Simulation summary

formula & symmetry & method & result \\
\hline
Th(CN₂)₂ & I4/mmm, tetragonal & r²SCAN & magnetic moment per formula unit 0.00 μB \\
Sr₃SiO₅ & P6₃mc, hexagonal & r²SCAN & total magnetic moment per formula unit 0.00 μB \\
Cs₂IrInH₆ & Fm-3m, cubic & r2SCAN+rVV10 & total spin moment per formula unit 0.00 μB \\
Co2Pd2Ni5 & C2/m & r²SCAN & net moment m per formula unit 8.26 Bohr magnetons \\